Within r²SCAN, BaSc2O in No. 6 is found to have an incompressibility of 30 GPa.
Within r²SCAN, PtCu2Zn(111) surface in No. 123 (outermost layer PtCu2Zn, subsurface PtCu2Zn) is found to have a surface energy γ of 1.52 J m-2.
Ag3Au2Bi2 in No. 12 was studied in r²SCAN, where its Bader volume averaged over Ag sites equals 18.6 Å^3, its Bader volume averaged over Au sites equals 22.3 Å^3 and its Bader volume averaged over Bi sites equals 25.3 Å^3.
ZnRuO4(110) surface in No. 13 (outermost layer O, subsurface O) was studied in r²SCAN, where its E_vac − E_F equals 6.34 eV.
Within r2SCAN+rVV10, double perovskite NaCa2IO6 is found to have a calculated minimum direct band gap of 3.90 eV.
Within r2SCAN+rVV10, I4/m Ta4N5(001) on Fm-3m Cu(111), fit 2 is found to have a work of interfacial separation of 2.06 J m-2, a minimum interfacial distance of 2.09 angstrom and a work function of Ta4N5 minus that of Cu of -2.07 eV.
the Ti6O (0001)/Li3Sb (111) interface was studied in r2SCAN+rVV10, where its minimum interfacial distance equals 2.64 angstrom and its potential step due to the interface dipole equals 2.04 eV.
The (10-10) surface of BaMg6Ag4 in P-6m2 (ending in 2 Mg over Ag) was studied in r²SCAN, where its E_vac − E_F equals 3.32 eV.
Within HSE06, MOF-76 (C9H3DyO6) (remark: 4f levels left out) is found to have a calculated minimum direct band gap of 4.93 eV.
Within r²SCAN, LaPtAgSn2 in P4/nmm is found to have a Bader volume averaged over La sites of 23.9 Å^3, a Bader volume averaged over Pt sites of 26.4 Å^3, a Bader volume averaged over Ag sites of 22.6 Å^3 and a Bader volume averaged over Sn sites of 22.5 Å^3.
a Ge/Si0.59375Ge0.3125Sn0.09375 heterostructure (substrate: Si0.875Sn0.125(001)) was studied in HSE06 + spin-orbit coupling, where its conduction band lineup (Si0.59375Ge0.3125Sn0.09375 measured from Ge) equals -0.232 eV, its valence band lineup (Ge measured from Si0.59375Ge0.3125Sn0.09375) equals 0.407 eV, its calculated band gap of Ge equals 0.694 eV and its calculated band gap of Si0.59375Ge0.3125Sn0.09375 equals 0.869 eV.
MnPd4Au in C2/m was studied in r²SCAN, where its second-order elastic constant C11 equals 252 GPa, its second-order elastic constant C12 equals 134 GPa, its second-order elastic constant C13 equals 110 GPa, its second-order elastic constant C22 equals 252 GPa, its second-order elastic constant C23 equals 110 GPa and its second-order elastic constant C33 equals 270 GPa.
YSc2Zr2N5 in No. 12 was studied in r2SCAN with the coupling to phonons, where its r2SCAN electronic specific heat coefficient γ, including any spin-orbit correction equals 6.65 mJ/(mol K²).
the V2MoO8 (010)/GaP (110) interface was studied in r2SCAN+rVV10, where its minimum interfacial distance equals 1.62 angstrom.
Within r²SCAN, tetragonal NaNbO3 in No. 127 is found to have an energy above the convex hull of 15 meV/atom, an E_coh per atom of 5.93 eV/atom and a density of 4.58 g/cm^3. As measured, NaNbO3 (orthorhombic, Pbcm) has a density of 4.55 g/cm³.
Ba2Mg6ZnIn in No. 166 was studied in r²SCAN, where its Re(ε) at 633 nm equals -8.7 and its ε_2 at 633 nm equals 23.